Simulation summary

- YIrSi3 [I4mm]: PBEsol+SOC resistivity rise at 300 K 0.39 % per K, resistivity at 77 K 3.6 μΩ cm, resistivity of 8nm wire along best of three axes at 300 K 45 μΩ cm, current weighted mean free path at 300 K 8.4 nm, Drude lifetime at 300 K 12 fs, electronic thermal conductivity by Wiedemann Franz at 300 K 27 W/(m K)
- TmCuAl [P-62m]: r2SCAN meta-GGA resistivity rise at 300 K 0.36 % per K, resistivity at 77 K 4.5 μΩ cm, resistivity of 8nm wire along best of three axes at 300 K 29 μΩ cm, current weighted mean free path at 300 K 5.7 nm, Drude lifetime at 300 K 10 fs, electronic thermal conductivity by Wiedemann Franz at 300 K 27 W/(m K)
- Mg3Zr12Zn [P4/mmm]: r2SCAN meta-GGA resistivity rise at 300 K 0.35 % per K, resistivity at 77 K 20 μΩ cm, resistivity of 8nm wire along best of three axes at 300 K 130 μΩ cm, current weighted mean free path at 300 K 2.2 nm, Drude lifetime at 300 K 7.9 fs, electronic thermal conductivity by Wiedemann Franz at 300 K 6.5 W/(m K)
- YTe3 (yttrium tritelluride) [Cmcm]: PBEsol+SOC resistivity rise at 300 K 0.35 % per K, resistivity at 77 K 3.4 μΩ cm, resistivity of 8nm wire along best of three axes at 300 K 29 μΩ cm, current weighted mean free path at 300 K 11 nm, Drude lifetime at 300 K 8.5 fs, electronic thermal conductivity by Wiedemann Franz at 300 K 41 W/(m K)
- Ca5Pd6Ge6 [Im-3m]: r2SCAN meta-GGA resistivity rise at 300 K 0.36 % per K, resistivity at 77 K 3.3 μΩ cm, resistivity of 8nm wire along best of three axes at 300 K 50 μΩ cm, current weighted mean free path at 300 K 12 nm, Drude lifetime at 300 K 16 fs, electronic thermal conductivity by Wiedemann Franz at 300 K 37 W/(m K)
- YNi4Si [Cmmm]: r2SCAN meta-GGA resistivity rise at 300 K 0.38 % per K, resistivity at 77 K 1.8 μΩ cm, resistivity of 8nm wire along best of three axes at 300 K 23 μΩ cm, current weighted mean free path at 300 K 8.5 nm, Drude lifetime at 300 K 17 fs, electronic thermal conductivity by Wiedemann Franz at 300 K 49 W/(m K)
- 1T-nickel ditelluride: r2SCAN meta-GGA resistivity rise at 300 K 0.35 % per K, resistivity at 77 K 5.2 μΩ cm, resistivity of 8nm wire along best of three axes at 300 K 42 μΩ cm, current weighted mean free path at 300 K 6.4 nm, Drude lifetime at 300 K 8.7 fs, electronic thermal conductivity by Wiedemann Franz at 300 K 28 W/(m K)
- Mo2C (dimolybdenum carbide) [R-3m]: r2SCAN meta-GGA resistivity rise at 300 K 0.41 % per K, resistivity at 77 K 1.5 μΩ cm, resistivity of 8nm wire along best of three axes at 300 K 22 μΩ cm, current weighted mean free path at 300 K 6.0 nm, Drude lifetime at 300 K 9.1 fs, electronic thermal conductivity by Wiedemann Franz at 300 K 51 W/(m K)
- LaMg4Cu [P-62m]: r2SCAN meta-GGA resistivity rise at 300 K 0.36 % per K, resistivity at 77 K 6.7 μΩ cm, resistivity of 8nm wire along best of three axes at 300 K 24 μΩ cm, current weighted mean free path at 300 K 5.2 nm, Drude lifetime at 300 K 11 fs, electronic thermal conductivity by Wiedemann Franz at 300 K 19 W/(m K)